{"compound": "ordered NiS0.5Se0.5", "space_group": "Cmmm, no. 65", "method": "HSE06 hybrid DFT", "remark": "doubtful: it includes the strain energy of another functional's geometry", "ΔE relative to the P-4m2 configuration [meV/atom]": 26.33}
{"compound": "HgCdSeTe", "space_group": "P-4m2", "system": "Pmm2 order with 33% unlike pairs", "method": "DFT (PBEsol)", "ΔE relative to the P-4m2 configuration [meV/atom]": 0.014}